1. Y2NiSb2 [P63/mmc, #194]: r²SCAN calculated band gap including spin-orbit coupling 0.00 eV
2. Pu3BrCl7 [P3m1, #156]: r²SCAN+rVV10 calculated band gap including spin-orbit coupling 0.00 eV
3. Zr3PtAl3Ge2 [P-62m, #189]: r²SCAN calculated band gap including spin-orbit coupling 0.00 eV
4. KPuO2(NO3)3 [C2/c, #15]: r²SCAN calculated band gap including spin-orbit coupling 1.50 eV
5. TaWFe4 [F-43m, #216]: r²SCAN calculated band gap including spin-orbit coupling 0.00 eV
6. Tl2MoI6 [R-3, #148]: r²SCAN+U+rVV10 calculated band gap including spin-orbit coupling 0.00 eV
7. SrBi2O6 [P-31m, #162]: HSE calculated band gap including spin-orbit coupling 2.96 eV, energy above the convex hull of competing phases 24 meV per atom; vs measured: band gap 1.93 eV (PbSb2O6 type)
8. HfZr2FeRh2Al3 [Amm2, #38]: r²SCAN calculated band gap including spin-orbit coupling 0.00 eV
9. Pd3BiAs [Immm, #71]: HSE calculated band gap including spin-orbit coupling 0.00 eV
10. BaTe6 [P21/m, #11]: r²SCAN+rVV10 calculated band gap including spin-orbit coupling 0.00 eV
11. HfRuIrIn [F-43m]: HSE calculated band gap including spin-orbit coupling 0.00 eV
12. ordered SrSn0.5Ge1.5 [Pnma, #62]: r²SCAN calculated band gap including spin-orbit coupling 0.00 eV
13. Sr2Mg6IrPd [Fm-3m, #225]: r²SCAN calculated band gap including spin-orbit coupling 0.00 eV
14. AgGa0.5Al0.5O2 [R-3m, #166], random substitutional alloy: HSE calculated band gap including spin-orbit coupling 2.42 eV, lowest direct bandgap E_g^dir at the computed k-points 4.19 eV, calculated E_g bowing factor -0.09 eV
15. Mn2Pt2O7 [Fd-3m, #227]: r²SCAN+U calculated band gap including spin-orbit coupling 0.00 eV
16. CuAsTe [Pnma]: HSE calculated band gap including spin-orbit coupling 0.00 eV